DFT results

H6Ni2ScTi (Amm2); r2SCAN meta-GGA; average interband contribution to Im(ε) in the 800–2500 nm range: 19